First-principles data

We ran r2SCAN on Ni6SiAs (P4/mmm) and found that its plasma frequency is 2.92 eV, its rms Fermi velocity is 2.78 ×10⁵ m/s, its resistivity times mean free path is 17.1 ×10⁻¹⁶ Ω m², its lowest plasma frequency is 2.60 eV, its highest plasma frequency is 3.07 eV and its resistivity times mean free path along best axis is 15.2 ×10⁻¹⁶ Ω m².
When Y2PtN2 (I4/mmm) is calculated with r2SCAN, the plasma frequency is 1.02 eV, the rms Fermi velocity is 3.61 ×10⁵ m/s, the resistivity times mean free path is 203 ×10⁻¹⁶ Ω m², the lowest plasma frequency is 0.96 eV, the highest plasma frequency is 1.12 eV and the resistivity times mean free path along best axis is 183 ×10⁻¹⁶ Ω m².
We ran r2SCAN on AgPdS4 (P2/c) and found that its plasma frequency is 2.37 eV, its rms Fermi velocity is 2.56 ×10⁵ m/s, its resistivity times mean free path is 24.9 ×10⁻¹⁶ Ω m², its lowest plasma frequency is 1.70 eV, its highest plasma frequency is 2.90 eV and its resistivity times mean free path along best axis is 18.6 ×10⁻¹⁶ Ω m².
When Zr6SiBi2 (P-62m) is calculated with r2SCAN, the plasma frequency is 1.80 eV, the rms Fermi velocity is 3.02 ×10⁵ m/s, the resistivity times mean free path is 48.1 ×10⁻¹⁶ Ω m², the lowest plasma frequency is 1.78 eV, the highest plasma frequency is 1.85 eV and the resistivity times mean free path along best axis is 44.4 ×10⁻¹⁶ Ω m².
When MgFeRh4Ga2 (P4/mmm) is calculated with r2SCAN, the plasma frequency is 4.15 eV, the rms Fermi velocity is 7.69 ×10⁵ m/s, the resistivity times mean free path is 23.4 ×10⁻¹⁶ Ω m², the lowest plasma frequency is 3.66 eV, the highest plasma frequency is 4.38 eV and the resistivity times mean free path along best axis is 21.0 ×10⁻¹⁶ Ω m².
When LaMgGa (Pnma) is calculated with r2SCAN, the plasma frequency is 1.57 eV, the rms Fermi velocity is 2.68 ×10⁵ m/s, the resistivity times mean free path is 61.2 ×10⁻¹⁶ Ω m², the lowest plasma frequency is 1.36 eV, the highest plasma frequency is 1.90 eV and the resistivity times mean free path along best axis is 43.7 ×10⁻¹⁶ Ω m².
We ran r2SCAN on LaCuZn (Pmma) and found that its plasma frequency is 4.16 eV, its rms Fermi velocity is 4.36 ×10⁵ m/s, its resistivity times mean free path is 13.7 ×10⁻¹⁶ Ω m², its lowest plasma frequency is 3.83 eV, its highest plasma frequency is 4.74 eV and its resistivity times mean free path along best axis is 10.8 ×10⁻¹⁶ Ω m².
We ran r2SCAN+rVV10 on CuAu-type NaBi and found that its plasma frequency is 7.76 eV, its rms Fermi velocity is 14.1 ×10⁵ m/s, its resistivity times mean free path is 12.5 ×10⁻¹⁶ Ω m², its lowest plasma frequency is 3.52 eV, its highest plasma frequency is 9.17 eV and its resistivity times mean free path along best axis is 9.44 ×10⁻¹⁶ Ω m².
We ran r2SCAN on YAu8Al2 (C2/m) and found that its plasma frequency is 4.99 eV, its rms Fermi velocity is 7.94 ×10⁵ m/s, its resistivity times mean free path is 16.8 ×10⁻¹⁶ Ω m², its lowest plasma frequency is 3.77 eV, its highest plasma frequency is 6.13 eV and its resistivity times mean free path along best axis is 11.8 ×10⁻¹⁶ Ω m².
When Ag6SbO6 (P-31c) is calculated with r2SCAN, the plasma frequency is 1.07 eV, the rms Fermi velocity is 1.43 ×10⁵ m/s, the resistivity times mean free path is 66.9 ×10⁻¹⁶ Ω m², the lowest plasma frequency is 0.96 eV, the highest plasma frequency is 1.12 eV and the resistivity times mean free path along best axis is 62.2 ×10⁻¹⁶ Ω m².
When Pd2Pt2Au3 (C2/m) is calculated with r2SCAN, the plasma frequency is 4.88 eV, the rms Fermi velocity is 4.89 ×10⁵ m/s, the resistivity times mean free path is 12.1 ×10⁻¹⁶ Ω m², the lowest plasma frequency is 4.04 eV, the highest plasma frequency is 5.60 eV and the resistivity times mean free path along best axis is 10.5 ×10⁻¹⁶ Ω m².
When YCu3Si2 (C2/m) is calculated with r2SCAN, the plasma frequency is 4.05 eV, the rms Fermi velocity is 6.19 ×10⁵ m/s, the resistivity times mean free path is 19.7 ×10⁻¹⁶ Ω m², the lowest plasma frequency is 3.31 eV, the highest plasma frequency is 4.69 eV and the resistivity times mean free path along best axis is 15.6 ×10⁻¹⁶ Ω m².
When Y2TiMnSi2 (P-4m2) is calculated with r2SCAN, the plasma frequency is 2.09 eV, the rms Fermi velocity is 2.79 ×10⁵ m/s, the resistivity times mean free path is 33.5 ×10⁻¹⁶ Ω m², the lowest plasma frequency is 1.39 eV, the highest plasma frequency is 2.36 eV and the resistivity times mean free path along best axis is 26.8 ×10⁻¹⁶ Ω m².
We ran r2SCAN+rVV10 on Ba4Pt2Cl (R-3m) and found that its plasma frequency is 2.37 eV, its rms Fermi velocity is 4.25 ×10⁵ m/s, its resistivity times mean free path is 38.2 ×10⁻¹⁶ Ω m², its lowest plasma frequency is 1.05 eV, its highest plasma frequency is 2.80 eV and its resistivity times mean free path along best axis is 27.9 ×10⁻¹⁶ Ω m².
When WPd6Cu (P4/mmm) is calculated with r2SCAN, the plasma frequency is 3.25 eV, the rms Fermi velocity is 3.73 ×10⁵ m/s, the resistivity times mean free path is 19.6 ×10⁻¹⁶ Ω m², the lowest plasma frequency is 3.03 eV, the highest plasma frequency is 3.36 eV and the resistivity times mean free path along best axis is 19.4 ×10⁻¹⁶ Ω m².
We ran r2SCAN+U on Ca3GdTi4O12 (Pm) and found that its plasma frequency is 1.79 eV, its rms Fermi velocity is 2.99 ×10⁵ m/s, its resistivity times mean free path is 46.4 ×10⁻¹⁶ Ω m², its lowest plasma frequency is 1.63 eV, its highest plasma frequency is 1.92 eV and its resistivity times mean free path along best axis is 41.4 ×10⁻¹⁶ Ω m².
When Ti7Zn2In3 (Fmmm) is calculated with r2SCAN, the plasma frequency is 1.60 eV, the rms Fermi velocity is 1.82 ×10⁵ m/s, the resistivity times mean free path is 38.9 ×10⁻¹⁶ Ω m², the lowest plasma frequency is 1.46 eV, the highest plasma frequency is 1.75 eV and the resistivity times mean free path along best axis is 37.0 ×10⁻¹⁶ Ω m².
We ran r2SCAN on La2RuIrB2N2 (P-4m2) and found that its plasma frequency is 4.06 eV, its rms Fermi velocity is 5.32 ×10⁵ m/s, its resistivity times mean free path is 16.7 ×10⁻¹⁶ Ω m², its lowest plasma frequency is 2.05 eV, its highest plasma frequency is 4.76 eV and its resistivity times mean free path along best axis is 12.2 ×10⁻¹⁶ Ω m².
We ran r2SCAN on Ti2Ni9Pd (P4/mmm) and found that its plasma frequency is 3.34 eV, its rms Fermi velocity is 2.38 ×10⁵ m/s, its resistivity times mean free path is 13.6 ×10⁻¹⁶ Ω m², its lowest plasma frequency is 1.94 eV, its highest plasma frequency is 3.86 eV and its resistivity times mean free path along best axis is 10.4 ×10⁻¹⁶ Ω m².
When LaZn (Pmma) is calculated with r2SCAN, the plasma frequency is 4.06 eV, the rms Fermi velocity is 4.00 ×10⁵ m/s, the resistivity times mean free path is 13.8 ×10⁻¹⁶ Ω m², the lowest plasma frequency is 3.56 eV, the highest plasma frequency is 4.38 eV and the resistivity times mean free path along best axis is 12.0 ×10⁻¹⁶ Ω m².
When Y3Rh2Ge3 (Cmcm) is calculated with r2SCAN, the plasma frequency is 2.89 eV, the rms Fermi velocity is 4.08 ×10⁵ m/s, the resistivity times mean free path is 26.4 ×10⁻¹⁶ Ω m², the lowest plasma frequency is 2.04 eV, the highest plasma frequency is 3.83 eV and the resistivity times mean free path along best axis is 17.5 ×10⁻¹⁶ Ω m².
When La2NiCuBi4 (P-4m2) is calculated with r2SCAN+rVV10, the plasma frequency is 4.18 eV, the rms Fermi velocity is 6.07 ×10⁵ m/s, the resistivity times mean free path is 19.7 ×10⁻¹⁶ Ω m², the lowest plasma frequency is 1.94 eV, the highest plasma frequency is 4.94 eV and the resistivity times mean free path along best axis is 14.8 ×10⁻¹⁶ Ω m².
When ZrV5Mo6 (Immm) is calculated with r2SCAN, the plasma frequency is 6.42 eV, the rms Fermi velocity is 5.55 ×10⁵ m/s, the resistivity times mean free path is 7.19 ×10⁻¹⁶ Ω m², the lowest plasma frequency is 5.34 eV, the highest plasma frequency is 7.41 eV and the resistivity times mean free path along best axis is 5.60 ×10⁻¹⁶ Ω m².
We ran r2SCAN on Nb6Cr5Al (Immm) and found that its plasma frequency is 4.02 eV, its rms Fermi velocity is 3.47 ×10⁵ m/s, its resistivity times mean free path is 11.4 ×10⁻¹⁶ Ω m², its lowest plasma frequency is 3.73 eV, its highest plasma frequency is 4.48 eV and its resistivity times mean free path along best axis is 9.45 ×10⁻¹⁶ Ω m².